DFT results

When Ga3AlP4 (space group P-43m) (temperature: 300) is calculated with Boltzmann equation in the hybrid HSE06, the HSE06 lattice thermal conductivity κ_lat at 300 K, averaged over x, y and z is 62.93 W/m·K, the HSE06 Boltzmann-transport lattice thermal conductivity κ_l along the poorest-conducting direction at 300 K is 62.93 W/m·K, the max-to-min anisotropy ratio of the phonon thermal conductivity at 300 K from HSE06 BTE calculations is 1.00, the mean frequency-normalised phonon linewidth at 300 K from HSE06 Boltzmann transport is 0.56 % and the ratio of coherences' conductivity κ_C to total lattice thermal conductivity at 300 K (Boltzmann equation, HSE06) is 0.34 %.